Calculated properties

| crystal | symmetry | theory | result |
|---|---|---|---|
| K2Pt | Fm-3m, cubic | r²SCAN | nearest neighbours (K–Pt) 3.27 Å |
| C16H10AuN6NaS6 | P2_1/c, monoclinic | r2SCAN+rVV10 | nearest neighbours (C–H) 1.08 Å; nearest neighbours (C–N) 1.15 Å; nearest neighbours (C–C) 1.38 Å; nearest neighbours (N–S) 1.61 Å; nearest neighbours (C–S) 1.75 Å; nearest neighbours (Au–S) 2.32 Å |
| Y3InS | Cmcm | r2SCAN+rVV10 | nearest neighbours (Y–S) 2.67 Å; nearest neighbours (Y–In) 3.18 Å |
| CrBrF6 | P2_1, monoclinic | r2SCAN+rVV10 | nearest neighbours (Br–F) 1.77 Å; nearest neighbours (Cr–F) 1.89 Å |